Calculated properties

Task: estimate the r2SCAN shifted to the HSE06 gap result for Na₃Gd₂(BO₃)₃ in No. 38.
Answer: refractive index at long wavelengths 1.73, electronic permittivity 2.99, refractive index at 589 nm 1.75, birefringence at long wavelengths 0.017, birefringence at 589 nm 0.018 and Abbe number 54

Task: estimate the r2SCAN shifted to the HSE06 gap result for CeIrH4 in C2/c.
Answer: refractive index at long wavelengths 2.70, electronic permittivity 7.29, refractive index at 589 nm 2.89, birefringence at long wavelengths 0.227, birefringence at 589 nm 0.305 and onset of direct absorption at 1 per μm 2.30 eV

Task: estimate the r2SCAN shifted to the HSE06 gap result for tripod kagome Gd₃Mg₂Sb₃O₁₄.
Answer: refractive index at long wavelengths 1.92, electronic permittivity 3.67, refractive index at 589 nm 1.95, birefringence at long wavelengths 0.010, birefringence at 589 nm 0.011 and Abbe number 44

Task: estimate the r2SCAN+U+rVV10 shifted to the HSE06 gap result for NaMnBr₅ in No. 2.
Answer: refractive index at long wavelengths 3.46, electronic permittivity 12.0, refractive index at 589 nm 1.52, birefringence at long wavelengths 1.465, birefringence at 589 nm 0.481 and onset of direct absorption at 1 per μm 0.72 eV